PBEsol predicts that K2MgAu9 (Pmm2) has a mass density of 12.42 g cm⁻³, an energy above the lowest-energy combination of other phases of 41 meV/atom and a D(E_F) of 0.26 per eV per atom.